Sc4TeSe5 in No. 5, [100] axis strained by +3.6%, remaining dimensions unchanged
functional: hybrid DFT (HSE06)
average nearest-neighbor distance: 2.720 angstrom
shortest center-to-vertex distance in the Te coordination polyhedron: 2.890 angstrom
maximum first-shell bond length around tellurium: 2.904 angstrom

Al2Mg2Ca in No. 139
functional: HSE12s
min. optical phonon freq. at Γ (imag. as negative): 132.8 cm⁻¹

Ni2Mg3La4 in No. 10
functional: DFT (r2SCAN)
atomic volume: 27.1 A^3/atom

AgCs2AsBr6 in No. 225
functional: hybrid DFT (HSE06)
calculated band-gap energy: 1.39 eV

Pd7Nb in No. 139, (100) surface, 7.8 Å thick film
functional: DFT (r2SCAN)
WF: 4.81 eV

Al2Fe3Si3 in No. 2
functional: DFT (r2SCAN)
conduction band edge slope dE_c/dT at 300 K with fixed lattice parameters: -0.16 meV/K
ZPR_c at fixed lattice constants: -48 meV
electron–phonon renormalisation of the conduction band minimum at 300 K with fixed lattice parameters: -74 meV

B4C in No. 8
functional: BLYP
a-axis length: 8.816 angstrom
length of lattice vector b: 5.641 angstrom
unit-cell parameter c: 5.093 angstrom
angle β between lattice vectors a and c: 118.94 °

Zn2MgSe3 in No. 9
functional: r²SCAN shifted to the HSE06 gap
direct absorption onset at α = 1 μm⁻¹: 2.82 eV
calculated absorption onset energy minus bandgap: 0.03 eV
direct absorption onset at α = 10 μm⁻¹: 3.94 eV
direct optical absorption coefficient α at λ = 589 nm: 0.00 per μm
ideal solar cell efficiency η (thickness L = 0.5 μm, direct absorption): 6.7 %

KP3 in No. 140
functional: hybrid DFT (HSE06)
calculated band-gap energy: 1.41 eV

SnAgSr2 in No. 123
functional: DFT (r2SCAN)
interband ε2 at 3 eV: 6.7
interband ε2 at 5 eV: 3.9

B2 SrS
functional: DFT (r2SCAN)
Sr RMS displacement per axis at 298 K: 0.140 angstrom
S RMS displacement per axis at 298 K: 0.118 angstrom

PtIrLa4 in No. 12
functional: DFT (r2SCAN)
Pt 5d electron count per atom (filled states): 8.8
normalized first moment of the occupied Pt 5d projected density of states about EF: -3.77 eV

Pd5RhMg6 in No. 65
functional: DFT (r2SCAN)
44 component of the elastic stiffness tensor in Voigt notation: 67.0 GPa
55 component of the elastic stiffness tensor in Voigt notation: 66.0 GPa
66 component of the elastic stiffness tensor in Voigt notation: 16.7 GPa

MgZn2O3 in Imm2, interstitial H, in the growth that favours it most
functional: r²SCAN with HSE06 band edges
formation energy (charge +1, Fermi level at VBM): -0.89 eV
formation energy (charge 0, Fermi level at VBM): 2.25 eV
formation energy (charge -1, Fermi level at VBM): 5.71 eV

Au6NiCoMn in No. 8
functional: SevenNet-0 (machine-learned potential)
min. optical phonon freq. at Γ (imag. as negative): 38.57 cm⁻¹

tI32-BaGe3
functional: DFT (r2SCAN)
incompressibility: 47 GPa

In3PAs2 in Pm
functional: r²SCAN+D4
heat of formation: -0.37 eV per atom

RhCrCaP2 in No. 119
functional: DFT (r2SCAN)
atomic volume: 15.9 A^3/atom

Mg2TeSe in No. 122
functional: r²SCAN+rVV10 and r²SCAN
11 component of the elastic stiffness tensor in Voigt notation: 55.9 GPa
12 component of the elastic stiffness tensor in Voigt notation: 38.7 GPa
13 component of the elastic stiffness tensor in Voigt notation: 38.8 GPa
33 component of the elastic stiffness tensor in Voigt notation: 55.6 GPa
44 component of the elastic stiffness tensor in Voigt notation: 22.2 GPa
66 component of the elastic stiffness tensor in Voigt notation: 21.7 GPa

HgMg3Se4 in No. 31
functional: r²SCAN and r²SCAN+rVV10
ε_inf: 5.17
ionic dielectric constant: 3.66
optical refractive index: 2.27
birefringence: 0.032
electronic zero-frequency reflectivity R(0): 0.151
electronic polarizability: 29.7 Å³ per formula unit

BiTh2N2 in I4/mmm, N migration by the interstitial mechanism, path: the easiest that leads in all three directions
functional: r²SCAN on a learned potential's paths
3D migration barrier: 2.29 eV

cubic Laves phase LuCo2 in Fd-3m
functional: DFT (r2SCAN)
net magnetic moment μ: 0.73 μB per atom

LuLaO3 in No. 62, lutetium self-interstitial (Lu_i)
functional: r²SCAN with HSE06 band edges
0–0 transition energy for hole capture starting from charge state +2: 4.48 eV
Franck–Condon shift for hole capture at charge +2: 0.99 eV
avg. phonon energy (h⁺ capture at q = +2): 47 meV
classical activation energy for non-radiative capture of a hole by the defect with charge +2: 3.09 eV
Eem (radiative h⁺ capture, initial charge +2): 3.49 eV
luminescence band width at 300 K for capture of a hole by the defect with charge +2: 0.60 eV

TcLiNaF6 in No. 163
functional: DFT (r2SCAN)
μ_0M_s: 0.31 T